First-principles data

| Formula | Symmetry | Case | Functional | Remark | Result |
|---|---|---|---|---|---|
| Li4GeO4 | Cmcm, orthorhombic | Mg dopant on a Li site, 8e site (0.16, 0, 0) | DFT-HSE06 | - | transition level above valence band (+1/-1) 5.64 eV; transition level below conduction band (+1/-1) 0.56 eV |
| ZrS3 | Cmcm, orthorhombic | Br dopant on a S site, crystallographic site 4c, frac. coords. [0, 0.72, 0.25] | DFT-HSE06 | further charges may be stable | transition level above valence band (+1/-1) 1.63 eV; transition level below conduction band (+1/-1) 0.20 eV |
| ordered Ga0.5Al0.5Sb | R3m, rhombohedral | Mg dopant on an Al site | r²SCAN+rVV10 with HSE06 band edges | - | transition level above valence band (0/-1) 0.03 eV; transition level below conduction band (0/-1) 1.02 eV |
| Zr3Sn2Se8 | C2/m, monoclinic | Sn antisite on the Zr site, on the 2a site, fractional coordinates 0, 0, 0 | r²SCAN+rVV10 with HSE06 band edges | further charges may be stable | transition level above valence band (0/-2) 0.61 eV; transition level below conduction band (0/-2) 0.29 eV |
| RbBiCr4O14 | P21/c, monoclinic | N dopant on an O site, 4e site (0.31, 0.1, 0.8) | r²SCAN with HSE06 band edges | further charges may be stable | transition level above valence band (+3/+1) 1.35 eV; transition level below conduction band (+3/+1) 2.08 eV; transition level above valence band (+1/-1) 1.89 eV; transition level below conduction band (+1/-1) 1.53 eV |
| SrGeTeO6 | P312 | Ge vacancy | r²SCAN with HSE06 band edges | - | transition level above valence band (-1/-2) 3.06 eV; transition level below conduction band (-1/-2) 2.06 eV; transition level above valence band (-3/-4) 4.54 eV; transition level below conduction band (-3/-4) 0.59 eV |
| HP2-SiS2 | - | S interstitial | r²SCAN with HSE06 band edges | - | transition level above valence band (+1/0) 0.67 eV; transition level below conduction band (+1/0) 3.19 eV; transition level above valence band (0/-2) 3.48 eV; transition level below conduction band (0/-2) 0.38 eV |
| Na14Mg2Te9 | P-3, trigonal | I dopant on a Te site, on the 1a site, fractional coordinates 0, 0, 0 | r²SCAN+rVV10 with HSE06 band edges | - | transition level above valence band (+1/0) 2.95 eV; transition level below conduction band (+1/0) 0.08 eV |
| SrCa2O3 | P-3m1, trigonal | Sr interstitial | DFT-HSE06 | - | transition level above valence band (+2/+1) 4.87 eV; transition level below conduction band (+2/+1) 0.13 eV; transition level above valence band (+1/0) 4.97 eV; transition level below conduction band (+1/0) 0.03 eV |
| Na3DyCl6 | P21/c, monoclinic | Dy antisite on the Na site, 4e site (0.21, 0.09, 0.74) | DFT-HSE06 | 4f levels left out | transition level above valence band (+2/+1) 4.97 eV; transition level below conduction band (+2/+1) 1.79 eV; transition level above valence band (+1/0) 5.53 eV; transition level below conduction band (+1/0) 1.23 eV; transition level above valence band (0/-1) 6.30 eV; transition level below conduction band (0/-1) 0.46 eV |
| Ag2O3 | Fdd2, orthorhombic | Cl dopant on an O site, on the 8a site, fractional coordinates 0, 0, 0.09 | r²SCAN with HSE06 band edges | further charges may be stable | transition level above valence band (+1/0) 1.68 eV; transition level below conduction band (+1/0) 0.07 eV |
| β-PbO | Pbcm, orthorhombic | Pb interstitial | DFT-HSE06 | further charges may be stable | transition level above valence band (+4/+3) 0.46 eV; transition level below conduction band (+4/+3) 2.49 eV; transition level above valence band (+3/+2) 0.54 eV; transition level below conduction band (+3/+2) 2.41 eV; transition level above valence band (+2/+1) 2.12 eV; transition level below conduction band (+2/+1) 0.84 eV |